Simulation summary

compound, space group, case, theory, result
YSc2In2N5, Cm, biaxially strained by +1.5% in the (001) plane, DFT (r2SCAN), minimum optical phonon frequency ω_min at the Γ point (imaginary modes negative) 109.7 1/cm; mean high-frequency relative permittivity 8.453; directionally averaged long-wavelength refractive index 2.907
CaCd2Sb2, P-3m1, free holes, HSE06 + SOC, Seebeck coefficient S at T = 600 K and doping concentration 1e+18 cm⁻³ 459 μV K⁻¹; Seebeck coefficient S at T = 600 K and doping concentration 1e+19 cm⁻³ 292 μV K⁻¹; Seebeck coefficient S at T = 600 K and doping concentration 1e+20 cm⁻³ 136 μV K⁻¹
Ca2Zn2AsS2Cl, Imm2, -, DFT (r2SCAN), minimum optical phonon frequency ω_min at the Γ point (imaginary modes negative) -138.4 1/cm
HfPdZnAl, F-43m, -, DFT (r2SCAN), reflectance trough wavelength 410 nm; reflectance R(λ_dip) 39 %